We ran r2SCAN on K2AgLaCl6 in Fm-3m and found that its volume of the unit cell is 1284 Å³, its number of formula units Z is 4 and its volume per atom is 32.10 Å³.
We ran LDA on AgGeSeS2 in C2/m and found that its volume of the unit cell (20 atoms) is 432.0 Å³.
We ran HSE06 on tetragonal AgCd₂AlSe₄ in I4̄2m and found that its volume of the unit cell is 429.9 Å³ and its number of formula units Z is 2.
When Ac2ZrS5 in Pbam is calculated with r2SCAN, the volume of the unit cell is 392.0 Å³, the number of formula units Z is 2 and the volume per atom is 24.50 Å³.
We ran PBEsol on SrAg4P2 in R-3m and found that its volume of the unit cell (hexagonal axes) is 399.6 Å³ and its number of formula units Z is 3.
We ran r2SCAN+SOC on trigonal Pt₂AgS₃ in P3̄m1 and found that its volume of the unit cell is 224.7 Å³ and its number of formula units Z is 2.
When monoclinic Ba₅Hg in C2/m is calculated with HSE06, the volume of the unit cell is 674.7 Å³ and the number of formula units Z is 2.
We ran PET-OMAD-S (machine-learned potential) on Y2LuB6 in R-3m and found that its volume of the unit cell (hexagonal axes) is 310.0 Å³, its number of atoms in the cell is 27 and its volume per atom is 11.48 Å³.
When orthorhombic MnOs in Pmma is calculated with r2SCAN, the volume of the unit cell is 53.76 Å³ and the number of atoms in the cell is 4.
When monoclinic GeSn₃ in P2/m is calculated with LDA, the volume of the unit cell is 246.9 Å³ and the number of formula units Z is 2.
When CaMgGa3 in I-4m2 is calculated with r2SCAN+D4, the volume of the unit cell (10 atoms) is 203.6 Å³ and the volume per atom is 20.36 Å³.
When GdScO3 in P3m1 is calculated with PBEsol, the volume of the unit cell is 62.21 Å³ and the number of formula units Z is 1.
We ran PBEsol on HgCd3S4 in R3m and found that its volume of the unit cell (hexagonal axes, 24 atoms) is 599.6 Å³.
When triclinic La₆SnTe₇ in P1̄ is calculated with r2SCAN+rVV10, the volume of the unit cell (14 atoms) is 550.1 Å³ and the volume per atom is 39.29 Å³.
When orthorhombic TmCoGa in Pnma is calculated with PBE, the volume of the unit cell (12 atoms) is 205.6 Å³.
When tetragonal V₈Mo in I4/mmm is calculated with PBEsol, the volume of the unit cell is 237.5 Å³ and the number of atoms in the cell is 18.
We ran LDA on Li4CuNCl2 in Immm and found that its volume of the unit cell (Z = 2) is 235.2 Å³ and its volume per atom is 14.70 Å³.
We ran PBE on tetragonal Co₂AgAl₂ in I4/mmm and found that its volume of the unit cell is 135.8 Å³ and its number of atoms in the cell is 10.
When triclinic Cu₆Mg₃Zn₄Al₄Se₁₆ in P1 is calculated with r2SCAN, the volume of the unit cell (Z = 1) is 735.2 Å³.
We ran r2SCAN on tetragonal HfPd₂Cu in P4/mmm and found that its volume of the unit cell (4 atoms) is 61.48 Å³ and its volume per atom is 15.37 Å³.
When monoclinic zirconium(IV) chloride in P2/c is calculated with PBE+D3(BJ), the volume of the unit cell (10 atoms) is 275.5 Å³ and the volume per atom is 27.55 Å³.
We ran r2SCAN+D3(BJ) on hexagonal GeSiC₂ in P6̄m2 and found that its volume of the unit cell is 59.91 Å³ and its number of atoms in the cell is 4.
When Ta2W2Mo in C2/m is calculated with EAM (force field), the volume of the unit cell (Z = 2) is 165.6 Å³.
When trigonal Fe₂Co₃Ga in P3̄m1 is calculated with r2SCAN, the volume of the unit cell is 136.8 Å³ and the number of atoms in the cell is 12.
We ran N12 on TaNi2Ga in Fm-3m and found that its volume of the unit cell (Z = 4) is 205.8 Å³.
We ran revPBE+D3 on holmium orthoferrite perovskite and found that its volume of the unit cell (20 atoms) is 223.4 Å³.
We ran r2SCAN on hexagonal Pd₅Pb in P6/mmm and found that its volume of the unit cell (6 atoms) is 107.0 Å³.
We ran r2SCAN+D4 on triclinic Si₂H₄Cl₃ in P1 and found that its volume of the unit cell is 372.1 Å³ and its number of atoms in the cell is 18.
We ran r2SCAN on orthorhombic LaCu₅Ge₃ in Cmcm and found that its volume of the unit cell is 578.9 Å³ and its number of atoms in the cell is 36.
When tetragonal BaSr₂Mg in P4/mmm is calculated with PBEsol, the volume of the unit cell (Z = 1) is 182.6 Å³ and the volume per atom is 45.64 Å³.
When orthorhombic LaUPu₂O₈ in Pmmm is calculated with r2SCAN, the volume of the unit cell is 162.7 Å³ and the number of formula units Z is 1.
We ran r2SCAN on monoclinic CaZnGe₂O₆ in C2/c and found that its volume of the unit cell (40 atoms) is 533.6 Å³ and its volume per atom is 13.34 Å³.